Simulation summary

Formula & Symmetry & Functional & Formation energy per atom [eV/atom] \\
\hline
lithium beryllium phosphide LiBeP & #216 & LDA & -0.5 \\
Zr2GeAsTe2 & #115 & rev-vdW-DF2 & -0.9 \\
Ge2BrCl3 & C2/m & r2SCAN+rVV10 & -0.8 \\
HfZrTaNbGe2 & C2/c & HSE & -0.8 \\
In5GaSb5As & #156 & GGA-PBEsol & -0.1 \\
ZrTiAs2Te2 & #44 & r²SCAN & -0.9 \\
Zr-Ti-Co compound ZrTi7Co5 & #44 & r²SCAN & -0.2 \\
Zn4SeS3 & #215 & r²SCAN & -0.9 \\